[r2SCAN meta-GGA] SrAgVO4 (P2_1/m): formation energy = -2.4 eV per atom
[r2SCAN+rVV10] C8H9NO2S (P-1): formation energy = -0.3 eV per atom
[r2SCAN meta-GGA] La2Cu7Ga3 (P2/m): formation energy = -0.3 eV per atom
[r2SCAN meta-GGA] BaY15Pt16P16 (Fmm2): formation energy = -1.5 eV per atom